Computed values

PtK2ICl3 (space group Amm2); DFT-HSE06; theoretical band gap 2.33 eV
NaCsSe (space group P-6m2), cell parameters taken from CsNaS; DFT-HSE06; theoretical min. direct gap 2.803 eV
ZnZrSc4 (space group P4/mmm); BEEF-vdW; near-Fermi-level density of states (DOS, window half-width ≈ 0.4 eV) 1.381 states/eV per atom
B1 neptunium monosulfide, neutral vacant Np site (Va_Np), 32-atom supercell; PBEsol+D3(BJ)-ATM (remark: doubtful); total spin moment per cell 58.97 μB
Ga2InNAs2 (space group Imm2); PET-OMAD-S (machine-learned potential); elastic Debye temperature θD 314.4 K
Cu2AgAsS4 (space group I-42m); HSE06+SOC; intrinsic a-axis thermopower at 600 K -245 μV K⁻¹; intrinsic a-axis thermopower at 900 K -74 μV K⁻¹; thermopower S (undoped, c direction, 900 K) 82 μV K⁻¹
pyrite-type ruthenium(IV) sulfide (space group Pa-3), free carriers (electrons); HSE06+SOC; thermoelectric power (TEP) at 900 K with doping of 1e+18 per cubic centimetre -514 μV K⁻¹; thermoelectric power (TEP) at 900 K with doping of 1e+19 per cubic centimetre -318 μV K⁻¹; thermoelectric power (TEP) at 900 K with doping of 1e+20 per cubic centimetre -141 μV K⁻¹
LaF3 (space group P-3c1), at 300 K; DFT-r2SCAN; phonon thermal conductivity in the a direction inside one 100 nm grain 1.3 W m⁻¹ K⁻¹; κL along b in a single 100 nm grain 1.3 W m⁻¹ K⁻¹; phonon thermal conductivity in the c direction inside one 100 nm grain 1.4 W m⁻¹ K⁻¹
CdSi (space group Cmcm); r2SCAN+SOC; cell volume per atom 22.4 A^3/atom
ordered BaPdTe0.75Se0.25 (space group Imm2), +1% biaxial strain parallel to (010); DFT-r2SCAN; energy difference ΔE with respect to the unstrained lattice 2.459 meV per atom; average in-plane stress (tensile positive) 1.357 GPa
NiFeB (space group Fmmm); DFT-r2SCAN; cell volume per atom 8.8 A^3/atom
LuAgCu3In3Si4S16 (space group P-4); DFT-r2SCAN; cell volume per atom 22.6 A^3/atom
RuLiRb2F6 (space group Fm-3m); DFT-HSE06; theoretical lowest direct bandgap 2.67 eV
NbHgI6 (space group C2/m); r2SCAN+rVV10; electric field gradient Vzz at Nb 5.16 ×10²¹ V/m²; ηQ(Nb) 0.13; size of the Nb NMR quadrupolar coupling CQ 39.9 MHz; highest nuclear quadrupole resonance frequency of niobium 6.64 MHz
GaZn2Ag4Mg (space group P4/mmm); DFT-PBEsol; incompressibility 98 GPa
MnSr2Te2F2 (space group P-4m2); DFT-r2SCAN; theoretical band gap 1.95 eV
TiIrRhPt (space group Pmmm), +1.5% uniaxial strain along [100]; DFT (LDA); near-Fermi-level density of states (DOS, window half-width ≈ 0.2 eV) 0.525 states/eV per atom; average Fermi velocity 5.090 10⁵ m/s
RhPTe (space group Pbca); DFT-r2SCAN; Rh 4d electron count per atom (filled states) 8.2; rhodium 4d band centre (filled states only, valence band top at zero) -3.06 eV; P 3p electron count per atom (filled states) 3.4; phosphorus 3p band centre (filled states only, valence band top at zero) -3.81 eV; Te 5s electron count per atom (filled states) 1.8; tellurium 5s band centre (filled states only, valence band top at zero) -11.88 eV
chalcopyrite In0.5Ga0.5P; HSE06+D3; theoretical lowest direct bandgap 2.22 eV; theoretical band gap with SOC 2.19 eV; volumetric mass density 4.64 g/cm3; signed distance to the hull of all other phases (positive above) 10 meV per atom [measured: In0.5Ga0.5P (alloy, F-43m): band gap 1.9 eV (298 K, direct, random alloy (disordered Ga/In)); In0.5Ga0.5P (phase not stated): band gap 1.83 eV (p-type)]
AuAgMg2Ba (space group I4mm); PET-OMat-S (machine-learned potential); formation energy from the elements -0.44 eV per atom
A-type lanthanum sesquioxide, interstitial O (O_i); DFT-HSE06; trap level Et − Ev (2+/+) 0.33 eV; trap depth Ec − Et (2+/+) 4.95 eV; trap level Et − Ev (+/0) 0.54 eV; trap depth Ec − Et (+/0) 4.73 eV; trap level Et − Ev (0/2-) 2.27 eV; trap depth Ec − Et (0/2-) 3.01 eV
Zr2SnO5 (space group P21/c); r2SCAN+rVV10; volumetric mass density 6.05 g/cm3; signed distance to the hull of all other phases (positive above) 19 meV per atom; cohesive energy (E_coh) 6.91 eV per atom
BaPd3In (space group Imma); DFT-r2SCAN; density of states at the Fermi level 0.28 per eV per atom
Sc3LuS4F4 (space group I4mm), biaxially strained by +2.25% in the (110) plane, cell otherwise fixed; HISS+SOC; theoretical min. direct gap 2.212 eV; energy difference ΔE with respect to the unstrained lattice 11.78 meV per atom; average in-plane stress (tensile positive) 5.511 GPa
K2PtCl6-type rubidium hexachlorotellurate(IV); r2SCAN+rVV10; single-axis rms displacement u_rms (Rb, 0 K) 0.063 Å; single-axis rms displacement u_rms (Te, 0 K) 0.042 Å; single-axis rms displacement u_rms (Cl, 0 K) 0.072 Å
Al5Nd3O12 (space group Ia-3d); DFT-r2SCAN; formation energy from the elements -3.50 eV per atom
Ni6Fe5Cr (space group C2/m); DFT-r2SCAN; density of states at the Fermi level 0.57 per eV per atom
TiSrTeO6 (space group P-31c), at 300 kelvin; DFT-r2SCAN; cubic-to-harmonic force ratio in percent at classical thermal displacements 14; Γ_4ph as a percentage of Γ_total for heat-carrying phonons 5; wave-like tunneling share of κL in percent 5
amorphous Zn70Zr22In8 oxide; r2SCAN+rVV10 (remark: a learned potential made the glass); harmonic heat capacity at 100 K 0.220 kJ/(kg K); harmonic heat capacity at 150 K 0.315 kJ/(kg K); harmonic heat capacity at 200 K 0.386 kJ/(kg K); harmonic heat capacity at 250 K 0.437 kJ/(kg K); harmonic heat capacity at 300 K 0.473 kJ/(kg K); harmonic heat capacity at 400 K 0.517 kJ/(kg K)
pyrochlore Lu2Ti2O7 (space group Fd-3m), -0.5% biaxial strain in the (001) plane; DFT-PBEsol; energy difference ΔE with respect to the unstrained lattice 0.715 meV per atom; average in-plane stress (tensile positive) -2.053 GPa
PbPF7 (space group P-1); r2SCAN+rVV10; theoretical spin-orbit-corrected direct band-gap energy 5.73 eV
V3Pd7 (space group C2/m), no spin; TASK; near-Fermi-level density of states (DOS, window half-width ≈ 0.4 eV) 1.002 states/eV per atom